hexagonal Zr₃GaC₂ in P6₃/mmc, hexagonal / PBEsol / total spin moment 0.00 μB/formula unit
monoclinic Fe₂ZnAl₃ in C2, monoclinic / r²SCAN / total spin moment 0.00 μB/formula unit
rhombohedral NiPtO₃ in R3̄, rhombohedral / HSE06 (remark: not the ground state) / total spin moment 2.0 μB/formula unit
rhombohedral KNaCl₂ in R3̄m, rhombohedral / r²SCAN+rVV10 / total spin moment 0.00 μB/formula unit